Calculated properties

HSE06 hybrid DFT run on Zr4GaGeC2 in #187 finished: minimum optical phonon frequency ω_min at the Γ point (imaginary modes negative) = 73.53 cm^-1
HSE06 hybrid DFT run on AgTaCl6 in #148, under an applied pressure of 1 GPa finished: minimum optical phonon frequency ω_min at the Γ point (imaginary modes negative) = 40.18 cm^-1
MACE-MPA-0+D3(BJ) (machine-learned potential) run on Sb4Se3 in #166, uniaxial [1-100] strain of +2%, laterally clamped finished: minimum optical phonon frequency ω_min at the Γ point (imaginary modes negative) = 40.13 cm^-1
r2SCAN meta-GGA run on Ca4AuCu in #97 finished: minimum optical phonon frequency ω_min at the Γ point (imaginary modes negative) = -41.35 cm^-1
MACE-MPA-0 (machine-learned potential) run on KHCl2 in #15 (remark: doubtful: it relaxed to a cell whose proportions differ from the given one's by over 8%) finished: minimum optical phonon frequency ω_min at the Γ point (imaginary modes negative) = 12.79 cm^-1
HSE06 hybrid DFT run on TiTaGaC in #164, -1.5% equibiaxial strain in (0001) finished: minimum optical phonon frequency ω_min at the Γ point (imaginary modes negative) = 79.93 cm^-1
r2SCAN meta-GGA run on Ca3Ta2O8 in #12 finished: minimum optical phonon frequency ω_min at the Γ point (imaginary modes negative) = 47.50 cm^-1, average high-frequency dielectric constant = 3.350, directionally averaged long-wavelength refractive index = 1.830
DFT-LDA run on HgCoS2 in R-3m finished: minimum optical phonon frequency ω_min at the Γ point (imaginary modes negative) = 27.50 cm^-1
BEEF-vdW run on YNiCu in P-6m2 finished: minimum optical phonon frequency ω_min at the Γ point (imaginary modes negative) = 115.1 cm^-1
DFT (PBEsol) run on InPO4 in #20 finished: minimum optical phonon frequency ω_min at the Γ point (imaginary modes negative) = 50.97 cm^-1, average high-frequency dielectric constant = 2.753, directionally averaged long-wavelength refractive index = 1.659 [experiment: InPO4 (orthorhombic, Cmcm): refractive index = 1.608 (least principal value)]
DFT (PBEsol) run on hexagonal diamond Si in #194, [1-100]–[0001] shear strain: +4.5% finished: minimum optical phonon frequency ω_min at the Γ point (imaginary modes negative) = 92.86 cm^-1
MACE-MPA-0 (machine-learned potential) run on CaMgS2 in #59 finished: minimum optical phonon frequency ω_min at the Γ point (imaginary modes negative) = -34.74 cm^-1
r2SCAN meta-GGA run on K4AuBr2Cl in #10, using the Rb4AuBr2Cl cell parameters finished: minimum optical phonon frequency ω_min at the Γ point (imaginary modes negative) = 35.53 cm^-1, average high-frequency dielectric constant = 2.527, directionally averaged long-wavelength refractive index = 1.589
DFT (PBEsol) run on CsRbThPbS4 in #10 finished: minimum optical phonon frequency ω_min at the Γ point (imaginary modes negative) = 43.03 cm^-1
DFT (PBEsol) run on HfTiMnRu in #99 finished: minimum optical phonon frequency ω_min at the Γ point (imaginary modes negative) = 118.6 cm^-1
PET-OMat-S (machine-learned potential) run on Fe3SnAl2 in #123, using the Fe3GaAl2 cell parameters finished: minimum optical phonon frequency ω_min at the Γ point (imaginary modes negative) = 147.2 cm^-1